First-principles data

We ran HSE on Ti_Ni substitutional defect at the interface between NiSi(001) and Si(001) (1.12 × 10¹⁴ atoms per square centimeter) (remark: the contact is strongly strained; an idealized interface; the same calculation in r2SCAN failed its lab check) and found that its ΔE vs. main interface site (Ni site, 3rd atomic layer of NiSi) is 0.00 eV and its substitutional impurity energy on the nickel site in the bulk region of NiSi, referenced to the principal interface site is 1.88 eV. We ran r²SCAN on Se substituting for Si at the NiSi(001)/Si(001) interface (1.12 × 10¹⁴ atoms per square centimeter) (remark: a nearly equal site gives another shift; the contact is strongly strained; an idealized interface; this method failed its lab check) and found that its energy with respect to the main interfacial site when replacing Si in the silicon interior is 1.94 eV, its energy change on moving the dopant from the main interface site to the Si lattice site in the seventh atomic layer on the Si side is 1.80 eV, its E(Si site, 3rd atomic layer of Si) − E(main interface site) is 0.36 eV, its E(Si site, 2nd atomic layer of Si) − E(main interface site) is 0.02 eV, its energy of the substitutional solute in the first atomic layer on the Si side, relative to the primary interface site is 0.00 eV and its substitutional impurity energy on the silicon site in the bulk region of NiSi, referenced to the principal interface site is 1.84 eV. When Se in place of As at the interface of In0.25Ga0.75As on GaAs(001) (1.56×10¹⁴ per cm²) is calculated with r²SCAN, the substitutional impurity energy on the arsenic site in the bulk region of GaAs, referenced to the principal interface site is 0.12 eV, the energy change on moving the impurity from the main interface site to the arsenic site in the eighth atomic layer of GaAs is 0.12 eV, the energy with respect to the main interfacial site when substituting for arsenic in the fourth atomic layer of GaAs is 0.10 eV, the solute energy relative to the main interface site (substituted for As, second atomic layer on the GaAs side) is 0.09 eV, the relative energy E_rel at the arsenic site in the 1st atomic plane of In0.25Ga0.75As (main interface site taken as zero) is 0.00 eV and the substitutional impurity energy on the arsenic site in the bulk region of In0.25Ga0.75As, referenced to the principal interface site is -0.05 eV. When interstitial hydrogen impurity at the interface between Au(001) and β-Ga2O3(100) (2.83 × 10¹⁴ atoms per square centimeter) is calculated with HSE (remark: a lone dopant may differ; an idealized interface; the same calculation in r2SCAN failed its lab check on Si and Ge), the ΔE of the interstitial in bulk beta-Ga2O3 vs. the main interface site is 1.31 eV, the energy change on moving from the main interface site to an interstitial site in the interface is 0.00 eV and the energy of an interstitial in bulk Au relative to the main interface site is 0.64 eV. We ran HSE on SiO2/Si(110) graded interface with C substituted for Si (1.59 × 10¹⁴ atoms per square centimeter) (remark: energies inside the oxide are probably several eV too high; an idealized interface; this method failed its lab check) and found that its energy with respect to the main interfacial site when replacing Si in the silicon interior is 0.45 eV, its E(Si site, 2nd atomic layer of Si) − E(main interface site) is 0.00 eV and its substitutional impurity energy on the silicon site in the bulk region of SiO2, referenced to the principal interface site is 5.25 eV. We ran r²SCAN on hydrogen at an interfacial interstitial position in the NiGe(212)/Ge(001) contact (1.55 × 10¹⁴ atoms per square centimeter) (remark: the contact is strongly strained; an idealized interface; this method failed its lab check) and found that its energy of an interstitial in bulk Ge relative to the main interface site is 1.48 eV, its energy change on moving from the main interface site to an interstitial site in the interface is 0.00 eV and its energy of an interstitial in NiGe away from the interface, relative to the main interface site is 0.59 eV. We ran r²SCAN on Bi in place of Si at the interface of MoSi2(110) on Si(001) (1.12×10¹⁴ per cm²) (remark: a nearly equal site gives another shift; an idealized interface; this method failed its lab check) and found that its energy with respect to the main interfacial site when replacing Si in the silicon interior is 1.00 eV, its energy change on moving the dopant from the main interface site to the Si lattice site in the seventh atomic layer on the Si side is 0.80 eV, its E(Si site, 3rd atomic layer of Si) − E(main interface site) is 0.05 eV, its E(Si site, 2nd atomic layer of Si) − E(main interface site) is 0.13 eV, its energy of the substitutional solute in the first atomic layer on the Si side, relative to the primary interface site is 0.00 eV and its substitutional impurity energy on the silicon site in the bulk region of MoSi2, referenced to the principal interface site is 3.33 eV. When H_i at the C54-TiSi2(111)/Si(001) interface (1.12 × 10¹⁴ atoms per square centimeter) is calculated with HSE (remark: an idealized interface; the same calculation in r2SCAN failed its lab check), the energy of an interstitial in bulk Si relative to the main interface site is 2.07 eV, the energy change on moving from the main interface site to an interstitial site in the interface is 0.00 eV and the ΔE of the interstitial in bulk C54 TiSi2, referenced to the main interface site is 0.86 eV.